At the r2SCAN level, Au3AgCa2 (Cm) shows a real part of the dielectric function at 633 nm of -2.5 and an imaginary part of the dielectric constant at a wavelength of 633 nm of 15.
At the r2SCAN level, Zn9Rh2Y3 (Immm) shows a cell volume per atom of 17 Å^3/atom.
At the r2SCAN+rVV10 level, Al2MgSiN4 (Pmn2_1) shows a magnetization M of 0.0 μB/atom.
According to PBEsol, In3Ga4P6As (R3m) has a cell volume per atom of 23 Å^3/atom.